Simulation summary

crystal  symmetry  functional  m*_DOS (electrons, G0W0) [m_0]
Ca10InNb5O24  P1, No. 1  G₀W₀@r²SCAN, with spin-orbit coupling where it matters, at 300 K  3.71
Ga2Te3  Cc  G₀W₀@r²SCAN, with spin-orbit coupling where it matters, at 300 K  0.50